{"formula": "La2Os2Ge2C", "sg": "C2/m", "xc": "r2SCAN meta-GGA", "mean Bader basin volume (La) [Å³]": 21.6, "mean Bader basin volume (Os) [Å³]": 21.4, "mean Bader basin volume (Ge) [Å³]": 20.2, "mean Bader basin volume (C) [Å³]": 12.0}
{"formula": "hexagonal NpBr₃", "sg": "#176", "xc": "r²SCAN+U", "mean Bader basin volume (Np) [Å³]": 21.2, "mean Bader basin volume (Br) [Å³]": 32.4}